Computed values

[r2SCAN+rVV10] amorphous Ta0.8Y0.14Al0.06O2.3 (remark: a learned potential made the glass): harmonic cV at 100 K = 0.135 J g⁻¹ K⁻¹, harmonic cV at 150 K = 0.197 J g⁻¹ K⁻¹, harmonic cV at 200 K = 0.246 J g⁻¹ K⁻¹, harmonic cV at 250 K = 0.283 J g⁻¹ K⁻¹, harmonic cV at 300 K = 0.311 J g⁻¹ K⁻¹, harmonic cV at 400 K = 0.348 J g⁻¹ K⁻¹
[r2SCAN+rVV10] amorphous C52N14O10Si24 (2.413 g/cm3) (remark: a learned potential made the glass): harmonic cV at 100 K = 0.187 J g⁻¹ K⁻¹, harmonic cV at 150 K = 0.346 J g⁻¹ K⁻¹, harmonic cV at 200 K = 0.499 J g⁻¹ K⁻¹, harmonic cV at 250 K = 0.636 J g⁻¹ K⁻¹, harmonic cV at 300 K = 0.756 J g⁻¹ K⁻¹, harmonic cV at 400 K = 0.946 J g⁻¹ K⁻¹
[r2SCAN+rVV10] amorphous Al0.55B0.26Si0.19OxNy (N/(N+O) = 0.05) (remark: a learned potential made the glass): harmonic cV at 500 K = 1.05 J g⁻¹ K⁻¹, harmonic cV at 600 K = 1.12 J g⁻¹ K⁻¹
[r2SCAN+rVV10] amorphous La0.54Hf0.46OxNy (N/(N+O) = 0.15) (remark: a learned potential made the glass): harmonic cV at 100 K = 0.140 J g⁻¹ K⁻¹, harmonic cV at 150 K = 0.198 J g⁻¹ K⁻¹, harmonic cV at 200 K = 0.239 J g⁻¹ K⁻¹, harmonic cV at 250 K = 0.269 J g⁻¹ K⁻¹, harmonic cV at 300 K = 0.289 J g⁻¹ K⁻¹, harmonic cV at 400 K = 0.314 J g⁻¹ K⁻¹
[DFT (r2SCAN)] amorphous W0.5Ni0.25P0.25 (remark: a learned potential made the glass): harmonic cV at 500 K = 0.211 J g⁻¹ K⁻¹, harmonic cV at 600 K = 0.213 J g⁻¹ K⁻¹
[r2SCAN+rVV10] amorphous Al2O3-SiO2-TiO2 (31.4 mol% SiO2 and 25.7 mol% TiO2, balance Al2O3) (remark: a learned potential made the glass): harmonic cV at 100 K = 0.238 J g⁻¹ K⁻¹, harmonic cV at 150 K = 0.400 J g⁻¹ K⁻¹, harmonic cV at 200 K = 0.540 J g⁻¹ K⁻¹, harmonic cV at 250 K = 0.654 J g⁻¹ K⁻¹, harmonic cV at 300 K = 0.746 J g⁻¹ K⁻¹, harmonic cV at 400 K = 0.875 J g⁻¹ K⁻¹
[r2SCAN+rVV10] amorphous Hf0.64La0.36OxNy (N/(N+O) = 0.28) (remark: a learned potential made the glass): harmonic cV at 500 K = 0.312 J g⁻¹ K⁻¹, harmonic cV at 600 K = 0.321 J g⁻¹ K⁻¹
[r2SCAN+rVV10] amorphous As22Ga20Se36S22 (remark: a learned potential made the glass): harmonic cV at 100 K = 0.238 J g⁻¹ K⁻¹, harmonic cV at 150 K = 0.295 J g⁻¹ K⁻¹, harmonic cV at 200 K = 0.325 J g⁻¹ K⁻¹, harmonic cV at 250 K = 0.342 J g⁻¹ K⁻¹, harmonic cV at 300 K = 0.352 J g⁻¹ K⁻¹, harmonic cV at 400 K = 0.363 J g⁻¹ K⁻¹